Calculations on Mn4CP (I422) (fixed Mn4BC cell) with DFT (r2SCAN) yield a mean distance to the nearest neighbour of 2.103 Å and a mean distance from the P site to its 10 nearest neighbours of 2.111 Å.

Calculations on CuAg3Cl8 (C2/m) with r²SCAN+rVV10 yield an energy above hull of 8 meV/atom, a cohesive energy of 2.64 eV/atom and a density of 3.98 g/cm³.

Calculations on TaGeAs (Pnma) with DFT (r2SCAN) yield a volume of 17 Å³ per atom.

Calculations on In2PAs (P3m1) ((0001) in-plane biaxial strain of +2.4%) with DFT (r2SCAN) yield a lowest optical phonon at the zone centre (negative if imaginary) of 39.35 cm⁻¹.

With DFT (r2SCAN), we obtain for Bi3O2(PO4)2 (P-1) an electron mass (at 10° from [101]) of 4.1 m_e, an electron mass (at 22° from the normal to the ac plane) of 5.8 m_e and an electron mass (at 11° from [1−1−1]) of 26 m_e.

With r²SCAN shifted to the HSE06 gap, we obtain for NaSn(CO3)(PO4) (P21/m) an onset of direct absorption at 1 per μm of 6.22 eV, a computed onset above band gap of 0.83 eV, an onset of direct absorption at 10 per μm of 7.28 eV, a direct absorption at 589 nm of 0.00 per μm and an efficiency of an ideal solar cell 0.5 μm thick by direct absorption of 0.0 %.

Calculations on CaSr2BaSe4 (P2/m) with r²SCAN+rVV10 yield an elastic constant (C46) of 11.4 GPa.

With r²SCAN+rVV10, we obtain for Hf2TeS6 (C2/m) a field gradient Vzz (Hf) of -1.76 ×10²¹ V/m², a field gradient's asymmetry (Hf) of 0.72, a quadrupole coupling size (Hf) of 143 MHz, a highest NQR line (Hf) of 29.0 MHz, a field gradient Vzz (Te) of 7.26 ×10²¹ V/m² and a field gradient's asymmetry (Te) of 0.26.

Calculations on AlIn3NP3 (Cm) (applied [001]–[010] shear of +5.4%) with DFT (r2SCAN) yield a mean distance to the nearest neighbour of 2.282 Å, a shortest distance from Al to its first shell of neighbours of 2.028 Å and a longest distance from Al to its first shell of neighbours of 2.461 Å.

With DFT-LDA, we obtain for ZrMgAs2 (P63mc) (compare: mixture) a computed band gap in LDA of 0.00 eV.

Calculations on Li3YI6 (lithium yttrium iodide) (C2) with r²SCAN+rVV10 yield an energy above hull of 2 meV/atom, a cohesive energy of 3.26 eV/atom, a density of 4.40 g/cm³ and a formation energy with spin-orbit coupling of -1.449 eV/atom.

Calculations on the point defect H_i in Ba3(AsO4)2 (barium orthoarsenate) (R-3m) (at the allowed chemical potentials that minimize its formation energy) with r²SCAN with HSE06 band edges yield a formation energy with Fermi level at valence band top (charge +1) of -2.42 eV, a formation energy with Fermi level at valence band top (charge 0) of 2.31 eV and a formation energy with Fermi level at valence band top (charge -1) of 6.12 eV.

With HSE06 + spin-orbit coupling, we obtain for p-type conduction in AlSiSe (R-3m) a highest power factor over relaxation time (with a coefficient of at least 100 microvolt per K, 300 K) of 6.8 ×10¹⁰ W/(m K² s) and a highest power factor over relaxation time (with a coefficient of at least 100 microvolt per K, 600 K) of 21 ×10¹⁰ W/(m K² s).

With DFT (PBEsol), we obtain for PdNi3Pt3Si2 (I-4m2) (pressurized to 6 GPa) a reflectance at 589 nm of 63.98 %, a refractive index at 589 nm of 2.622, an extinction coefficient at 589 nm of 3.999, a refractive index at 193 nm of 1.334 and an extinction coefficient at 193 nm of 1.687.

Calculations on In2ScS4 (C2/m) with r²SCAN+rVV10 yield a density of 4.15 g/cm³, an energy above competing phases of 71 meV/atom and a cohesive energy of 4.31 eV/atom.

With r²SCAN+rVV10, we obtain for amorphous B–N (70 at.% B and 30 at.% N, 2.633 g/cm3) (remark: a learned potential made the glass; this method failed its lab check; its conductivities tend to be low) a Allen-Feldman thermal conductivity (600 K) of 2.50 W/(m K).

Calculations on Ru3HfBa4O12 (R-3m) with DFT (r2SCAN) yield a net magnetic moment of 0.0 μB per atom.

With DFT (r2SCAN), we obtain for Nb2CdMgS7 (C2) a mean electron effective mass of 0.49 electron masses.

With r²SCAN with HSE06 band edges, we obtain for a ScPd/Ga2AsP(110) Schottky contact (remark: this method failed its lab check) an electron barrier of 0.80 eV and a hole barrier of 1.01 eV.

With EV93, we obtain for the point defect Ta_Ca (site 2 of 2) in two-layer pseudowollastonite (calcium metasilicate) (1-in-6 replacement) a computed widest gap near the Fermi level of 4.199 eV and a computed gap between filled and empty levels of 0.852 eV.

Calculations on electron carriers in SnIn2MgAs4 (I-42m) with HSE06 + spin-orbit coupling yield a highest power factor over relaxation time (300 K) of 0.96 ×10¹⁰ W/(m K² s), a highest power factor over relaxation time (600 K) of 2.6 ×10¹⁰ W/(m K² s) and a highest power factor over relaxation time (900 K) of 4.8 ×10¹⁰ W/(m K² s).

With SOGGA11, we obtain for RhSiS (P21/c) a density of states within about 0.4 eV of the Fermi level of 0.194 states/eV per atom.

Calculations on electron carriers in tetragonal hafnia with PBEsol on HSE06 bands yield a drift mobility at 300 K (a) of 23 cm²/(V s) and a drift mobility at 300 K (c) of 19 cm²/(V s).

Calculations on a Mo(100) contact to 1L GeSe with r²SCAN+rVV10 with HSE06 band edges (remark: the sheet didn't stay whole; this method failed a lab check: a barrier's change between two contacts, against spectra) yield an electron barrier of 1.102 eV and a hole barrier of 0.768 eV.